compound  space group  theory  result
Sc3CdN  Pm-3m  DFT (PBE)  cell volume 89.45 Å³; number of formula units Z 1
CaTlAsCl6  P312, no. 149  r2SCAN+rVV10  unit cell volume 268.5 Å³; number of formula units Z 1
Pt2Al3  P-3m1  DFT (r2SCAN)  unit cell volume 79.60 Å³; number of formula units Z 1
Ir3Ba2O8  C2/m, no. 12  DFT (r2SCAN)  unit cell volume (Z = 2) 393.1 Å³
SnO2  Pnma  DFT (PBEsol)  unit-cell volume 140.8 Å³; number of atoms in the cell 12; volume per atom 11.73 Å³
Cr2GaNa3O6  C2/m, no. 12  r2SCAN+U  unit cell volume 244.6 Å³; number of formula units Z 2; volume per atom 10.19 Å³
TaGeSi  P3212, no. 153  PET-OMat-S (machine-learned potential)  cell volume V (9 atoms) 140.1 Å³
CeCu2In  Fm-3m  DFT (PBE)  unit-cell volume 309.4 Å³; number of formula units Z 4; volume per atom 19.34 Å³
CdPTe3  C2/m, no. 12  PBE+D3(BJ)  conventional cell volume (Z = 4) 598.7 Å³
HgY2S4  P-1, no. 2  r2SCAN+rVV10  volume of the unit cell (7 atoms) 182.5 Å³
Ga3AlBAs5  Imm2  r2SCAN+D3(BJ)  unit cell volume (20 atoms) 411.6 Å³
PbSn3Si2  Imm2, no. 44  DFT (r2SCAN)  unit cell volume 368.0 Å³; number of formula units Z 2; volume per atom 30.67 Å³